{"formula": "zincblende Si0.5Ge0.5", "sg": "F-43m, #216", "case": "pair made of P incorporated on the Si sublattice and Sb incorporated on the Si sublattice, chemically ordered alloy", "xc": "HSE06", "remark": "at or just beyond a band edge in HSE06", "transition level ε(+/0) measured from the VBM [eV]": 1.18, "donor ionization energy (+/0) [eV]": -0.09}
{"formula": "Sr3O(CO4)", "sg": "I4/mcm, #140", "case": "Na incorporated on the Sr sublattice, Wyckoff site 8h, x = 0.18, y = 0.68, z = 0", "xc": "HSE06", "transition level ε(+/−) measured from the VBM [eV]": 1.04, "transition level ε(+/−) measured down from the CBM [eV]": 5.55}
{"formula": "C18H18Br2N2", "sg": "P21/c, #14", "case": "C vacancy, site multiplicity 4, Wyckoff letter e, coordinates 0.19 0.09 0.39", "xc": "r²SCAN+rVV10 with HSE06 band edges", "acceptor ionization energy (0/−) [eV]": 2.99, "transition level ε(0/−) measured down from the CBM [eV]": 1.16, "transition level ε(−/2−) measured from the VBM [eV]": 3.76, "transition level ε(−/2−) measured down from the CBM [eV]": 0.39}
{"formula": "ZrO2", "sg": "Pca21, #29", "case": "Li incorporated on the Zr sublattice", "xc": "HSE06", "remark": "further charges may be stable", "transition level ε(+/0) measured from the VBM [eV]": 1.09, "donor ionization energy (+/0) [eV]": 4.41, "acceptor ionization energy (0/−) [eV]": 1.15, "transition level ε(0/−) measured down from the CBM [eV]": 4.36, "transition level ε(−/3−) measured from the VBM [eV]": 1.73, "transition level ε(−/3−) measured down from the CBM [eV]": 3.78}
{"formula": "CdO", "sg": "Fm-3m, #225", "case": "Y incorporated on the Cd sublattice", "xc": "r²SCAN with HSE06 band edges", "remark": "further charges may be stable; Its formation energy is below zero at every Fermi level, so either the crystal takes up this defect in bulk, or a competing phase that would limit it isn't listed", "transition level ε(+/0) measured from the VBM [eV]": 0.89, "donor ionization energy (+/0) [eV]": 0.01}
{"formula": "4H-SiC", "sg": "P63mc, #186", "case": "pair made of As incorporated on the Si sublattice and a C-on-Si antisite", "xc": "r2SCAN", "remark": "at or just beyond a band edge in HSE06", "transition level ε(+/−) measured from the VBM [eV]": 2.69}
{"formula": "wurtzite-stannite Cu2ZnGeS4", "case": "Al incorporated on the Zn sublattice", "xc": "r²SCAN with HSE06 band edges", "remark": "further charges may be stable", "transition level ε(+/−) measured from the VBM [eV]": 1.54, "transition level ε(+/−) measured down from the CBM [eV]": 0.23}
{"formula": "SrCaSn", "sg": "Pnma, #62", "case": "Sb incorporated on the Sn sublattice", "xc": "HSE06", "transition level ε(+/0) measured from the VBM [eV]": 0.67, "donor ionization energy (+/0) [eV]": 0.00}
{"formula": "CuGa3As2Te2", "sg": "P-4m2", "case": "Te on As's site", "xc": "DD-RSH-CAM", "transition level ε(+/0) measured from the VBM [eV]": 1.15, "donor ionization energy (+/0) [eV]": 0.00}
{"formula": "Cu2MgSiTe4", "sg": "I-42m, #121", "case": "Te vacancy", "xc": "DD-RSH-CAM", "remark": "further charges may be stable", "transition level ε(2+/+) measured from the VBM [eV]": 0.25, "transition level ε(2+/+) measured down from the CBM [eV]": 1.58, "transition level ε(+/0) measured from the VBM [eV]": 0.33, "donor ionization energy (+/0) [eV]": 1.50}
{"formula": "h-BN", "sg": "P63/mmc, #194", "case": "pair made of a N-on-B antisite and a N-on-B antisite", "xc": "HSE06", "remark": "the host may rearrange around N_B–N_B(-1)", "acceptor ionization energy (0/−) [eV]": 4.69, "transition level ε(0/−) measured down from the CBM [eV]": 0.86}
{"formula": "α-ZnSO4", "case": "Zn vacancy", "xc": "HSE06", "remark": "By its imaginary polar vibration the perfect crystal would distort at 0 K, and these numbers are for the undistorted form", "transition level ε(0/2−) measured from the VBM [eV]": 0.96, "transition level ε(0/2−) measured down from the CBM [eV]": 5.28}